Computed values

Task: estimate the rev-vdW-DF2 result for Cs4F3PbSb (P3m1).
Answer: unit cell volume (Z = 1) 290.1 Å³

Task: estimate the r2SCAN meta-GGA result for CrLi4N10Si5 (Cm).
Answer: unit cell volume 392.8 Å³ and number of formula units Z 2

Task: estimate the PBE+U result for As2AuEu (Cmce).
Answer: volume of the conventional unit cell 739.8 Å³ and number of formula units Z 8

Q: What does SevenNet-l3i5 (machine-learned potential) give for Hf2V2Si3Ge (Pm)?
A: The cell volume is 125.9 Å³ and the number of atoms in the cell is 8.

Task: estimate the r2SCAN meta-GGA result for rocksalt zinc telluride (Fm-3m).
Answer: volume of the conventional unit cell 187.3 Å³, number of atoms in the cell 8 and volume per atom 23.41 Å³

Task: estimate the r2SCAN meta-GGA result for Hf2CoSn (P21/m).
Answer: unit-cell volume 155.4 Å³, number of formula units Z 2 and volume per atom 19.42 Å³

Task: estimate the MACE-MPA-0 (machine-learned potential) result for monoclinic barium bismuthate (C2/m).
Answer: unit cell volume 343.9 Å³, number of atoms in the cell 20 and volume per atom 17.19 Å³

Q: What does PET-OMat-S (machine-learned potential) give for B4Co4NiPt3 (Amm2)?
A: The volume of the unit cell is 246.2 Å³ and the number of formula units Z is 2.